{"formula": "a-SiYON (25.4 at.% Si, 16.2 at.% Y, 25.1 at.% O and 33.3 at.% N)", "xc": "r²SCAN+rVV10", "remark": "a learned potential made the glass", "S_vib(300 K) [k_B per atom]": 1.83, "zero-point vibrational energy (ZPVE) [meV/atom]": 91.0}
{"formula": "Mg4HfIn5", "sg": "P4/mmm", "xc": "DFT (r2SCAN)", "E above hull [meV/atom]": 32, "E_coh [eV atom⁻¹]": 2.66, "N(EF) [per eV per atom]": 0.43, "γ_bare [mJ/(mol K²)]": 10.2, "crystal density [g/cm³]": 6.33, "E_form (SOC) [eV atom⁻¹]": -0.144}
{"formula": "hexagonal Ti2Mn3Ru", "sg": "#194", "xc": "DFT (r2SCAN)", "E_coh [eV atom⁻¹]": 4.45, "N(EF) [per eV per atom]": 0.52, "γ_bare [mJ/(mol K²)]": 7.38, "crystal density [g/cm³]": 7.08}
{"formula": "tetragonal La8Rh5Cu", "sg": "#82", "xc": "DFT (r2SCAN)", "E above hull [meV/atom]": 5, "E_coh [eV atom⁻¹]": 5.11, "N(EF) [per eV per atom]": 0.27, "γ_bare [mJ/(mol K²)]": 8.8, "crystal density [g/cm³]": 7.63}
{"formula": "tetragonal HfGeSe", "sg": "#129", "xc": "PET-OMAD-S (machine-learned potential)", "lowest zone-centre optic mode frequency (negative when imaginary) [cm^-1]": 86.35, "average linear CTE at 300 K [×10⁻⁶ K⁻¹]": 10.12, "basal-plane linear expansion coefficient α⊥ at 300 K [×10⁻⁶ K⁻¹]": 10.65, "linear thermal expansion coefficient parallel to the c axis at 300 K [×10⁻⁶ K⁻¹]": 9.049, "thermodynamic Grüneisen parameter γth at 300 K": 1.604, "isobaric heat capacity at 300 K [J/(mol K)]": 72.30}
{"formula": "amorphous Fe51B26Co12P11", "xc": "DFT (r2SCAN)", "remark": "a learned potential made the glass", "S_vib(300 K) [k_B per atom]": 2.75, "zero-point vibrational energy (ZPVE) [meV/atom]": 55.2}
{"formula": "rhombohedral Mg4Pd2PtAu", "sg": "#166", "xc": "DFT (r2SCAN)", "E above hull [meV/atom]": 9, "E_coh [eV atom⁻¹]": 3.76, "N(EF) [per eV per atom]": 0.31, "γ_bare [mJ/(mol K²)]": 5.84, "crystal density [g/cm³]": 9.07, "E_form (SOC) [eV atom⁻¹]": -0.728}
{"formula": "Cs2NaAu2", "sg": "C2/c", "xc": "DFT (r2SCAN)", "E above hull [meV/atom]": 30, "E_coh [eV atom⁻¹]": 2.14, "N(EF) [per eV per atom]": 0.35, "γ_bare [mJ/(mol K²)]": 4.10, "crystal density [g/cm³]": 5.92, "E_form (SOC) [eV atom⁻¹]": -0.251}
{"formula": "monoclinic La3Pd4Ag2", "sg": "#12", "xc": "DFT (r2SCAN)", "E above hull [meV/atom]": 53, "E_coh [eV atom⁻¹]": 4.43, "N(EF) [per eV per atom]": 0.43, "γ_bare [mJ/(mol K²)]": 9.00, "crystal density [g/cm³]": 8.50}
{"formula": "Mg3Au2Zn3", "sg": "Cmcm", "xc": "DFT (r2SCAN)", "E above hull [meV/atom]": 62, "E_coh [eV atom⁻¹]": 2.36, "N(EF) [per eV per atom]": 0.31, "γ_bare [mJ/(mol K²)]": 5.84, "crystal density [g/cm³]": 7.92, "E_form (SOC) [eV atom⁻¹]": -0.326}
{"formula": "rhombohedral Cu3RuO6", "sg": "#148", "xc": "r²SCAN+U", "E above hull [meV/atom]": 85, "N(EF) [per eV per atom]": 0.25, "γ_bare [mJ/(mol K²)]": 5.9, "crystal density [g/cm³]": 6.26}
{"formula": "FeCr2S4", "sg": "C2/m", "case": "(010) surface, 7.8 Å film", "xc": "PBEsol+DMFT", "electronic heat capacity coefficient [mJ/(mol K²)]": 40.670}
{"formula": "tetragonal Nb3B2", "sg": "#127", "xc": "r²SCAN, harmonic, at constant volume", "harmonic heat capacity at 298 K by r2SCAN [J/(mol K)]": 97.5}
{"formula": "Ti4Al3", "sg": "P6/mmm", "case": "+3% shear strain between [1-100] and [0001]", "xc": "PBEsol+DMFT", "electronic heat capacity coefficient [mJ/(mol K²)]": 11.032}
{"formula": "tetragonal LaY4Mg5", "sg": "#123", "xc": "DFT (r2SCAN)", "E above hull [meV/atom]": 5, "E_coh [eV atom⁻¹]": 3.01, "N(EF) [per eV per atom]": 1.05, "γ_bare [mJ/(mol K²)]": 24.7, "crystal density [g/cm³]": 3.59}
{"formula": "RbCo2Se3", "sg": "Cmcm", "xc": "DFT (r2SCAN)", "E above hull [meV/atom]": 32, "E_coh [eV atom⁻¹]": 3.56, "N(EF) [per eV per atom]": 0.18, "γ_bare [mJ/(mol K²)]": 2.58, "crystal density [g/cm³]": 4.66}
{"formula": "trigonal MoAlGe", "sg": "#153", "xc": "DFT (r2SCAN)", "E above hull [meV/atom]": 0.0, "E_coh [eV atom⁻¹]": 4.63, "N(EF) [per eV per atom]": 0.65, "γ_bare [mJ/(mol K²)]": 4.59, "crystal density [g/cm³]": 7.26}
{"formula": "orthorhombic Nb5Ru6Au", "sg": "#71", "xc": "DFT (r2SCAN)", "E above hull [meV/atom]": 47, "E_coh [eV atom⁻¹]": 6.35, "N(EF) [per eV per atom]": 0.84, "γ_bare [mJ/(mol K²)]": 23.8, "crystal density [g/cm³]": 11.16, "E_form (SOC) [eV atom⁻¹]": -0.242}
{"formula": "orthorhombic Ba2AuAl3", "sg": "#69", "xc": "DFT (r2SCAN)", "E above hull [meV/atom]": 100, "E_coh [eV atom⁻¹]": 3.44, "N(EF) [per eV per atom]": 0.91, "γ_bare [mJ/(mol K²)]": 12.84, "crystal density [g/cm³]": 5.02, "E_form (SOC) [eV atom⁻¹]": -0.412}
{"formula": "hexagonal Ni3InGeSi", "sg": "#187", "case": "element: In", "xc": "a learned potential, harmonic, on a structure that the potential relaxed and DFT didn't", "MLIP ratio of the top to the bottom of the first phonon gap (1 if gapless)": 1.18, "ZPE (MLIP) [meV/atom]": 36.2, "MLIP vibrational entropy S_vib at 298 K [J/(mol K)]": 181.8, "average vibrational frequency of In from a machine-learning potential [cm^-1]": 131, "√⟨u²⟩ per Cartesian direction for In at T = 298 K (machine-learned force field) [Å]": 0.088}
{"formula": "trigonal Ba3SrRh2O9", "sg": "#164", "xc": "DFT (r2SCAN)", "E above hull [meV/atom]": 2, "E_coh [eV atom⁻¹]": 5.03, "N(EF) [per eV per atom]": 0.22, "γ_bare [mJ/(mol K²)]": 8.0, "crystal density [g/cm³]": 6.44}
{"formula": "monoclinic SiSeS", "sg": "#14", "xc": "r²SCAN+rVV10", "heat capacity at 50 K and constant volume [J/(mol K)]": 18.9, "heat capacity at 100 K and constant volume [J/(mol K)]": 35.4, "heat capacity at 200 K and constant volume [J/(mol K)]": 54.3, "heat capacity at 298 K and constant volume [J/(mol K)]": 63.3, "heat capacity at 600 K and constant volume [J/(mol K)]": 71.4, "heat capacity at 1000 K and constant volume [J/(mol K)]": 73.5}
{"formula": "rhombohedral ZnSe", "sg": "#160", "xc": "DFT (r2SCAN)", "vibrational contribution to the entropy at 50 K [J/(mol K)]": 9.6, "vibrational contribution to the entropy at 100 K [J/(mol K)]": 26.6, "vibrational contribution to the entropy at 200 K [J/(mol K)]": 54.2, "vibrational contribution to the entropy at 298 K [J/(mol K)]": 72.4, "vibrational contribution to the entropy at 600 K [J/(mol K)]": 106.4, "vibrational contribution to the entropy at 1000 K [J/(mol K)]": 131.6, "experiment": "ZnSe (F-43m): standard entropy 16.8 cal/(mol K) (298 K)"}
{"formula": "trigonal ordered In0.5Al0.5Sb", "sg": "#156", "xc": "DFT-PBEsol", "S(298.15 K) [J/(mol K)]": 78.28}